Simulation summary

compound & symmetry & system & theory & remark & quasiparticle mass enhancement \\
\hline
NbPdNO & P4/nmm & on the lattice of NbNiNO & PBEsol+DMFT & doubtful: differences from other cells or methods may come from unequal k-meshes, smearings or other settings & 1.008 \\